According to DFT-r2SCAN, ScGaO3 (R-3) has an electron Fröhlich parameter αe of 3.23, an electron polaron binding energy Ep of 281 meV, a hole Fröhlich coupling constant of 3.51 and a hole polaron binding energy of 306 meV.
According to DFT-r2SCAN, CdZn7Se8 (F-43m) has an average frequency weighted by the Cd partial VDOS of 110 cm-1, an average frequency weighted by the Zn partial VDOS of 143 cm-1 and an average frequency weighted by the Se partial VDOS of 159 cm-1.
At the r2SCAN+U level, LiFeGe2O6 (C2/c) shows a heat of formation of -1.94 eV/atom.
At the DFT-HSE06 level, manganese hopping between interstitial positions in diamond-cubic Ge (charge state +2, unpaired electrons: 5) shows a three-dimensional migration energy of 0.60 eV.